Simulation summary

Sr vacancy in Sr2GaSbO6 in I4/m was studied in r2SCAN with HSE06 band edges, where its transition level above valence band (-1/-2) equals 1.03 eV and its transition level below conduction band (-1/-2) equals 2.20 eV.
A nitrogen antisite on the carbon site in Ho$_2$Si$_4$CN$_6$ in P2$_1$/c was studied in r2SCAN with HSE06 band edges (remark: 4f levels left out), where its transition level above valence band (+1/-1) equals 3.88 eV and its transition level below conduction band (+1/-1) equals 0.54 eV.